Calculated properties

DFT (r2SCAN) run on Ag2VO2(AsO4) (P-1) finished: net magnetic moment = 0.00 μB/formula unit
DFT (r2SCAN) run on Zr6Fe17Ir6 (Fm-3m) finished: net magnetic moment = 45.96 μB/formula unit
optB86b-vdW run on Co1 Ni7 (Fm-3m) finished: net magnetic moment = 6.03 μB/formula unit
DFT (r2SCAN) run on Ni2Fe3Te4 (C2/m) (remark: the magnetic order is undecided) finished: net magnetic moment = 0.00 μB/formula unit